Calculated properties

1. Ge2STe (space group Pm, no. 6): GGA-PBE cell volume 103.9 Å³, number of formula units Z 1
2. matlockite-type YOCl: r²SCAN+rVV10 unit-cell volume (Z = 2) 99.95 Å³
3. Mn4SeTe3 (space group P-6m2, no. 187): GGA-PBE unit-cell volume 178.9 Å³, number of formula units Z 1
4. Gd2Si2O7 (space group P21/c, no. 14): r²SCAN unit cell volume (Z = 2) 292.9 Å³, volume per atom 13.31 Å³
5. Ir2YB2 (space group Fddd, no. 70): MACE-MPA-0 (machine-learned potential) (remark: doubtful: it relaxed to a cell whose proportions differ from the given one's by over 8%) cell volume V 592.8 Å³, number of formula units Z 8, volume per atom 14.82 Å³
6. Mg2CaAsSb (space group P3m1, no. 156): r²SCAN unit-cell volume (Z = 1) 129.2 Å³, volume per atom 25.84 Å³
7. Pt2HfS6 (space group C2/m, no. 12): rev-vdW-DF2 unit-cell volume 357.3 Å³, number of formula units Z 2
8. In4AuPd2 (space group C2/m, no. 12): HSE cell volume V (14 atoms) 304.7 Å³
9. Cu2Ni3LaAs3 (space group Cmcm, no. 63): r²SCAN unit cell volume 552.6 Å³, number of formula units Z 4
10. Ga3Co4Ti (space group I4/mmm, no. 139): r²SCAN unit cell volume 191.8 Å³, number of atoms in the cell 16, volume per atom 11.99 Å³
11. Pb2HfNbO6 (space group Fm-3m): GGA-PBEsol volume of the conventional unit cell (40 atoms) 542.8 Å³
12. NbOBr2 (space group C2): rev-vdW-DF2 unit cell volume 367.8 Å³, number of atoms in the cell 16, volume per atom 22.99 Å³
13. KSnH (space group Ama2): r²SCAN unit cell volume (12 atoms) 333.1 Å³
14. In5P2Bi2Sb (space group C2, no. 5): GGA-PBEsol cell volume V (20 atoms) 628.1 Å³
15. matlockite-type BiOBr: PBE+D3(BJ) unit cell volume 125.7 Å³, number of atoms in the cell 6
16. GeBiGaS4 (space group I-4m2): PET-MAD-S 1.6 (machine-learned potential) unit cell volume (Z = 2) 306.0 Å³